Computed values

Compound & Symmetry & Case & Method & Remark & Result \\
\hline
Cs$_{3}$Ca$_{4}$F$_{12}$ & #229 & - & r2SCAN & - & atomic volume 19.4 Å³/atom \\
HfTe2S6 & C2/m & - & r2SCAN+rVV10 & - & ionisation energy of the monolayer 6.10 eV; electron affinity of an isolated layer 4.89 eV; layer height h from lowest to highest nucleus 3.06 angstrom; layer strain upon isolation from the bulk 0.0 %; basal spacing of the crystal 5.96 angstrom; distance of closest approach between atoms of different layers 3.63 angstrom \\
Sr$_{2}$GaAlSe$_{5}$ & #36 & gallium-on-aluminum antisite defect & DD-RSH-CAM & - & (+/0) thermodynamic transition level above the valence band edge 0.34 eV; (+/0) thermodynamic transition level below the conduction band edge 2.32 eV; (0/-) thermodynamic transition level above the valence band edge 2.33 eV; (0/-) thermodynamic transition level below the conduction band edge 0.32 eV; (-/2-) thermodynamic transition level above the valence band edge 2.61 eV; (-/2-) thermodynamic transition level below the conduction band edge 0.04 eV \\
Ta$_{3}$Ir$_{4}$Al & #123 & - & r2SCAN & - & calculated energy band gap 0.00 eV \\
Ba$_{3}$As$_{2}$S$_{8}$ & #164 & - & DD-r2SCANH & - & calculated minimum direct band gap 2.736 eV; median optical transition energy 7.803 eV \\
amorphous SiO$_{2}$-GeO$_{2}$-Na$_{2}$O (molar ratio 72.4:19.5:8.1) & - & - & r2SCAN+rVV10 & a learned potential made the glass & gravimetric density 2.610 g/cm^3; E-modulus 60.761 GPa; mean cation coordination number 4.167; mean bond length 1.786 angstrom; energy of formation from the elements -2.670 eV/atom \\
MgNi$_{3}$Si$_{2}$ & #194 & - & r2SCAN & - & resistivity × MFP, worst axis 14.4 ×10⁻¹⁶ Ω m² \\
ordered PbGe$_{0.5}$Sn$_{0.5}$ & #156 & ε$_{biax}$ = -2.4% in the (0001) plane & HSE06 & - & atomic volume 33.8 Å³/atom \\